Calculations on Ba2MgBiSb (Cmc21) with r2SCAN+rVV10 yield an isochoric heat capacity (50 K) of 69.0 J/(mol K), an isochoric heat capacity (100 K) of 102.0 J/(mol K), an isochoric heat capacity (200 K) of 118.0 J/(mol K), an isochoric heat capacity (298 K) of 121.5 J/(mol K), an isochoric heat capacity (600 K) of 124.0 J/(mol K) and an isochoric heat capacity (1000 K) of 124.5 J/(mol K). With r2SCAN+rVV10, we obtain for 2H-GaS an isochoric heat capacity (50 K) of 11.4 J/(mol K), an isochoric heat capacity (100 K) of 24.6 J/(mol K), an isochoric heat capacity (200 K) of 39.4 J/(mol K), an isochoric heat capacity (298 K) of 44.6 J/(mol K), an isochoric heat capacity (600 K) of 48.4 J/(mol K) and an isochoric heat capacity (1000 K) of 49.4 J/(mol K). Measurements on it find a heat capacity of 10.998 cal/(mol K) (298 K). With DFT (r2SCAN), we obtain for Mn2CrSe3S (Cm) an isochoric heat capacity (50 K) of 49.7 J/(mol K), an isochoric heat capacity (100 K) of 109.9 J/(mol K), an isochoric heat capacity (200 K) of 152.6 J/(mol K), an isochoric heat capacity (298 K) of 163.8 J/(mol K), an isochoric heat capacity (600 K) of 172.2 J/(mol K) and an isochoric heat capacity (1000 K) of 173.6 J/(mol K). With DFT (r2SCAN), we obtain for Gd3WO6(BO3) (P63) an isochoric heat capacity (50 K) of 48 J/(mol K), an isochoric heat capacity (100 K) of 116 J/(mol K), an isochoric heat capacity (200 K) of 204 J/(mol K), an isochoric heat capacity (298 K) of 255 J/(mol K), an isochoric heat capacity (600 K) of 315 J/(mol K) and an isochoric heat capacity (1000 K) of 335 J/(mol K). With DFT (r2SCAN), we obtain for Y2ZrS5 (Pnma) an isochoric heat capacity (50 K) of 36.8 J/(mol K), an isochoric heat capacity (100 K) of 102.4 J/(mol K), an isochoric heat capacity (200 K) of 163.2 J/(mol K), an isochoric heat capacity (298 K) of 181.6 J/(mol K), an isochoric heat capacity (600 K) of 194.4 J/(mol K) and an isochoric heat capacity (1000 K) of 197.6 J/(mol K). Calculations on Ba3InCl3F6 (P63/m) with DFT (r2SCAN) yield an isochoric heat capacity (50 K) of 95 J/(mol K), an isochoric heat capacity (100 K) of 191 J/(mol K), an isochoric heat capacity (200 K) of 270 J/(mol K), an isochoric heat capacity (298 K) of 298 J/(mol K), an isochoric heat capacity (600 K) of 317 J/(mol K) and an isochoric heat capacity (1000 K) of 321 J/(mol K). Calculations on CaFe4O6 (Cmcm) with r2SCAN+U yield an isochoric heat capacity (50 K) of 24 J/(mol K), an isochoric heat capacity (100 K) of 87 J/(mol K), an isochoric heat capacity (200 K) of 180 J/(mol K), an isochoric heat capacity (298 K) of 222 J/(mol K), an isochoric heat capacity (600 K) of 260 J/(mol K) and an isochoric heat capacity (1000 K) of 268 J/(mol K). Calculations on Ir with DFT (r2SCAN) yield an isochoric heat capacity (50 K) of 7.3 J/(mol K), an isochoric heat capacity (100 K) of 17.5 J/(mol K), an isochoric heat capacity (200 K) of 22.7 J/(mol K), an isochoric heat capacity (298 K) of 23.9 J/(mol K), an isochoric heat capacity (600 K) of 24.7 J/(mol K) and an isochoric heat capacity (1000 K) of 24.8 J/(mol K). In experiments on it, the heat capacity is 6 cal/(mol K) (fcc, 298 K). Calculations on Sr3GeO (Pnma) with r2SCAN+rVV10 yield an isochoric heat capacity (50 K) of 47.0 J/(mol K), an isochoric heat capacity (100 K) of 85.0 J/(mol K), an isochoric heat capacity (200 K) of 110.5 J/(mol K), an isochoric heat capacity (298 K) of 117.5 J/(mol K), an isochoric heat capacity (600 K) of 123.0 J/(mol K) and an isochoric heat capacity (1000 K) of 124.0 J/(mol K). Calculations on AgHfSi2O7 (C2) with DFT (r2SCAN) yield an isochoric heat capacity (50 K) of 35 J/(mol K), an isochoric heat capacity (100 K) of 81 J/(mol K), an isochoric heat capacity (200 K) of 148 J/(mol K), an isochoric heat capacity (298 K) of 189 J/(mol K), an isochoric heat capacity (600 K) of 243 J/(mol K) and an isochoric heat capacity (1000 K) of 262 J/(mol K). With r2SCAN+rVV10, we obtain for YPO4·2H2O (C2/c) an isochoric heat capacity (50 K) of 22 J/(mol K), an isochoric heat capacity (100 K) of 65 J/(mol K), an isochoric heat capacity (200 K) of 125 J/(mol K), an isochoric heat capacity (298 K) of 164 J/(mol K), an isochoric heat capacity (600 K) of 223 J/(mol K) and an isochoric heat capacity (1000 K) of 253 J/(mol K). With r2SCAN+U, we obtain for ZnGaVO4 (C2/m) an isochoric heat capacity (50 K) of 13.3 J/(mol K), an isochoric heat capacity (100 K) of 46.2 J/(mol K), an isochoric heat capacity (200 K) of 102.2 J/(mol K), an isochoric heat capacity (298 K) of 132.3 J/(mol K), an isochoric heat capacity (600 K) of 161.7 J/(mol K) and an isochoric heat capacity (1000 K) of 170.1 J/(mol K). Calculations on Cd2Sn2As3P (C2) with r2SCAN+rVV10 yield an isochoric heat capacity (50 K) of 73.6 J/(mol K), an isochoric heat capacity (100 K) of 131.2 J/(mol K), an isochoric heat capacity (200 K) of 175.2 J/(mol K), an isochoric heat capacity (298 K) of 188.0 J/(mol K), an isochoric heat capacity (600 K) of 196.8 J/(mol K) and an isochoric heat capacity (1000 K) of 198.4 J/(mol K). With DFT (r2SCAN), we obtain for Bi2O2S (Pnnm) an isochoric heat capacity (50 K) of 40.5 J/(mol K), an isochoric heat capacity (100 K) of 69.0 J/(mol K), an isochoric heat capacity (200 K) of 98.5 J/(mol K), an isochoric heat capacity (298 K) of 111.0 J/(mol K), an isochoric heat capacity (600 K) of 121.0 J/(mol K) and an isochoric heat capacity (1000 K) of 123.5 J/(mol K). Calculations on Cu3Mo2O9 (P-1) with DFT (r2SCAN) yield an isochoric heat capacity (50 K) of 59 J/(mol K), an isochoric heat capacity (100 K) of 130 J/(mol K), an isochoric heat capacity (200 K) of 217 J/(mol K), an isochoric heat capacity (298 K) of 263 J/(mol K), an isochoric heat capacity (600 K) of 319 J/(mol K) and an isochoric heat capacity (1000 K) of 337 J/(mol K). With DFT (r2SCAN), we obtain for PtGeS (Pca21) an isochoric heat capacity (50 K) of 13.2 J/(mol K), an isochoric heat capacity (100 K) of 36.3 J/(mol K), an isochoric heat capacity (200 K) of 59.7 J/(mol K), an isochoric heat capacity (298 K) of 67.2 J/(mol K), an isochoric heat capacity (600 K) of 72.9 J/(mol K) and an isochoric heat capacity (1000 K) of 74.1 J/(mol K). Calculations on Cu2WO4 (P-1) with DFT (r2SCAN) yield an isochoric heat capacity (50 K) of 37.1 J/(mol K), an isochoric heat capacity (100 K) of 72.1 J/(mol K), an isochoric heat capacity (200 K) of 113.4 J/(mol K), an isochoric heat capacity (298 K) of 135.8 J/(mol K), an isochoric heat capacity (600 K) of 161.7 J/(mol K) and an isochoric heat capacity (1000 K) of 169.4 J/(mol K). Calculations on monoclinic CuF2 (P21/c) with DFT (r2SCAN) yield an isochoric heat capacity (50 K) of 12.3 J/(mol K), an isochoric heat capacity (100 K) of 31.5 J/(mol K), an isochoric heat capacity (200 K) of 54.0 J/(mol K), an isochoric heat capacity (298 K) of 63.6 J/(mol K), an isochoric heat capacity (600 K) of 71.7 J/(mol K) and an isochoric heat capacity (1000 K) of 73.5 J/(mol K). In experiments on it, the heat capacity is 65.55 J/(mol K) (298 K). With DFT (r2SCAN), we obtain for GdZnSn2 (P4/nmm) an isochoric heat capacity (50 K) of 50.8 J/(mol K), an isochoric heat capacity (100 K) of 81.6 J/(mol K), an isochoric heat capacity (200 K) of 94.8 J/(mol K), an isochoric heat capacity (298 K) of 97.2 J/(mol K), an isochoric heat capacity (600 K) of 99.2 J/(mol K) and an isochoric heat capacity (1000 K) of 99.6 J/(mol K). Calculations on K2SnSe3 (P-1) with r2SCAN+rVV10 yield an isochoric heat capacity (50 K) of 74.4 J/(mol K), an isochoric heat capacity (100 K) of 116.4 J/(mol K), an isochoric heat capacity (200 K) of 139.2 J/(mol K), an isochoric heat capacity (298 K) of 144.6 J/(mol K), an isochoric heat capacity (600 K) of 148.2 J/(mol K) and an isochoric heat capacity (1000 K) of 149.4 J/(mol K). With DFT (r2SCAN), we obtain for SnAs2O4 (P21/c) an isochoric heat capacity (50 K) of 37.1 J/(mol K), an isochoric heat capacity (100 K) of 72.8 J/(mol K), an isochoric heat capacity (200 K) of 114.8 J/(mol K), an isochoric heat capacity (298 K) of 137.9 J/(mol K), an isochoric heat capacity (600 K) of 163.1 J/(mol K) and an isochoric heat capacity (1000 K) of 170.1 J/(mol K). Calculations on K2GeF6 (P63mc) with DFT (r2SCAN) yield an isochoric heat capacity (50 K) of 55.8 J/(mol K), an isochoric heat capacity (100 K) of 106.2 J/(mol K), an isochoric heat capacity (200 K) of 162.0 J/(mol K), an isochoric heat capacity (298 K) of 188.1 J/(mol K), an isochoric heat capacity (600 K) of 213.3 J/(mol K) and an isochoric heat capacity (1000 K) of 220.5 J/(mol K). Calculations on beta-HfF4 with DFT (r2SCAN) yield an isochoric heat capacity (50 K) of 15.5 J/(mol K), an isochoric heat capacity (100 K) of 45.5 J/(mol K), an isochoric heat capacity (200 K) of 85.5 J/(mol K), an isochoric heat capacity (298 K) of 103.0 J/(mol K), an isochoric heat capacity (600 K) of 118.5 J/(mol K) and an isochoric heat capacity (1000 K) of 122.5 J/(mol K). In the lab, HfF4 (C2/c) shows a heat capacity of 100.4 J/(mol K) (298.15 K). With r2SCAN+rVV10, we obtain for β-GeSe2 (P21/c) an isochoric heat capacity (50 K) of 28.8 J/(mol K), an isochoric heat capacity (100 K) of 48.6 J/(mol K), an isochoric heat capacity (200 K) of 65.1 J/(mol K), an isochoric heat capacity (298 K) of 70.2 J/(mol K), an isochoric heat capacity (600 K) of 73.5 J/(mol K) and an isochoric heat capacity (1000 K) of 74.4 J/(mol K). Experiment gives GeSe2 (phase not stated) a heat capacity of 71.2 J/(mol K) (298.15 K). With r2SCAN+rVV10, we obtain for BaSb2S4 (P21/c) an isochoric heat capacity (50 K) of 63.0 J/(mol K), an isochoric heat capacity (100 K) of 113.4 J/(mol K), an isochoric heat capacity (200 K) of 151.9 J/(mol K), an isochoric heat capacity (298 K) of 163.8 J/(mol K), an isochoric heat capacity (600 K) of 171.5 J/(mol K) and an isochoric heat capacity (1000 K) of 173.6 J/(mol K). With r2SCAN+U, we obtain for In2GaVO6 (R3) an isochoric heat capacity (50 K) of 24 J/(mol K), an isochoric heat capacity (100 K) of 74 J/(mol K), an isochoric heat capacity (200 K) of 153 J/(mol K), an isochoric heat capacity (298 K) of 194 J/(mol K), an isochoric heat capacity (600 K) of 233 J/(mol K) and an isochoric heat capacity (1000 K) of 243 J/(mol K). Calculations on Cu2Mg11O13 (C2/m) with DFT (r2SCAN) yield an isochoric heat capacity (50 K) of 21 J/(mol K), an isochoric heat capacity (100 K) of 130 J/(mol K), an isochoric heat capacity (200 K) of 364 J/(mol K), an isochoric heat capacity (298 K) of 486 J/(mol K), an isochoric heat capacity (600 K) of 601 J/(mol K) and an isochoric heat capacity (1000 K) of 632 J/(mol K). With DFT (r2SCAN), we obtain for BaMnPF (P4/nmm) an isochoric heat capacity (50 K) of 24.4 J/(mol K), an isochoric heat capacity (100 K) of 57.2 J/(mol K), an isochoric heat capacity (200 K) of 84.4 J/(mol K), an isochoric heat capacity (298 K) of 92.4 J/(mol K), an isochoric heat capacity (600 K) of 98.0 J/(mol K) and an isochoric heat capacity (1000 K) of 99.2 J/(mol K). Calculations on cervantite (SbO2) with DFT (r2SCAN) yield an isochoric heat capacity (50 K) of 0.35 k_B per atom, an isochoric heat capacity (100 K) of 0.95 k_B per atom, an isochoric heat capacity (200 K) of 1.82 k_B per atom, an isochoric heat capacity (298 K) of 2.27 k_B per atom, an isochoric heat capacity (600 K) of 2.77 k_B per atom and an isochoric heat capacity (1000 K) of 2.91 k_B per atom. In the lab, it shows a heat capacity of 114.6 J/(mol K) for Sb2O4 (cervantite, 298.15 K). Calculations on WMo3S8 (P-6m2) with r2SCAN+rVV10 yield an isochoric heat capacity (50 K) of 30 J/(mol K), an isochoric heat capacity (100 K) of 98 J/(mol K), an isochoric heat capacity (200 K) of 206 J/(mol K), an isochoric heat capacity (298 K) of 250 J/(mol K), an isochoric heat capacity (600 K) of 286 J/(mol K) and an isochoric heat capacity (1000 K) of 294 J/(mol K). Calculations on Hg3CdTe4 (P-43m) with r2SCAN+rVV10 yield an isochoric heat capacity (50 K) of 119.2 J/(mol K), an isochoric heat capacity (100 K) of 169.6 J/(mol K), an isochoric heat capacity (200 K) of 191.2 J/(mol K), an isochoric heat capacity (298 K) of 196.0 J/(mol K), an isochoric heat capacity (600 K) of 198.4 J/(mol K) and an isochoric heat capacity (1000 K) of 199.2 J/(mol K). Calculations on Ca2GeBr6 (P-31m) with r2SCAN+rVV10 yield an isochoric heat capacity (50 K) of 108.9 J/(mol K), an isochoric heat capacity (100 K) of 175.5 J/(mol K), an isochoric heat capacity (200 K) of 209.7 J/(mol K), an isochoric heat capacity (298 K) of 217.8 J/(mol K), an isochoric heat capacity (600 K) of 222.3 J/(mol K) and an isochoric heat capacity (1000 K) of 224.1 J/(mol K).